Calculated properties

According to HSEsol+SOC, Bi2 In1 Zn2 in I4/mmm has a cell volume (10 atoms) of 260.8 Å³ and a volume per atom of 26.08 Å³.
At the r²SCAN level, Zr2AgAl2 in P4/mbm shows a cell volume (10 atoms) of 190.9 Å³ and a volume per atom of 19.09 Å³.
At the HSE12 level, Br4 Cl2 Cs1 Rb5 in C2/m shows a cell volume (Z = 2) of 994.6 Å³.
At the HSE06 level, Au1 In4 Li1 Sr2 in Amm2 shows a cell volume of 419.7 Å³, a number of formula units Z of 2 and a volume per atom of 26.23 Å³.
According to PBEsol, Be2 N2 Zn1 in I4/mmm has a cell volume (10 atoms) of 100.3 Å³.
According to PET-OMat-S (machine-learned potential), Bi2 Na1 in Fd-3m has a cell volume of 831.9 Å³, a number of atoms in the cell of 24 and a volume per atom of 34.66 Å³.
According to HSE06, Hg2Mg5S7 in I-4m2 has a cell volume (28 atoms) of 660.6 Å³.
According to r²SCAN, As2 Ga5 Sb3 in R3m has a cell volume (hexagonal axes) of 792.6 Å³ and a number of formula units Z of 3.
At the PBE level, Si1 Sn1 in R-3m shows a cell volume (hexagonal axes) of 332.9 Å³, a number of atoms in the cell of 12 and a volume per atom of 27.74 Å³.
According to PBE, Li2SrTa2O7 in I4/mmm has a cell volume of 292.2 Å³, a number of formula units Z of 2 and a volume per atom of 12.18 Å³.
At the PBE level, Sc2AlRu in P4/mmm shows a cell volume of 71.39 Å³ and a number of atoms in the cell of 4.
At the LDA level, In2 Nb1 S2 in R3m shows a cell volume (hexagonal axes) of 311.8 Å³ and a number of atoms in the cell of 15.
At the r2SCAN+rVV10 level, As2 Mg1 Na2 in P4/mbm shows a cell volume (10 atoms) of 221.6 Å³.
At the r²SCAN level, Ni1 Pt2 Sc3 in P-3m1 shows a cell volume of 204.8 Å³ and a number of formula units Z of 2.
At the PBE+U level, O6 Pb1 Sr1 Zr2 in Pmm2 shows a cell volume of 148.1 Å³, a number of atoms in the cell of 10 and a volume per atom of 14.81 Å³.
According to HSE06, Cu2 F6 Fe1 in C2/c has a cell volume of 582.1 Å³ and a number of formula units Z of 4.